* rhombohedral Mn<sub>3</sub>ZnS<sub>2</sub>Te<sub>2</sub> (space group R3m): DFT-HSE06 (remark: not the ground state) volume 27 Å³/atom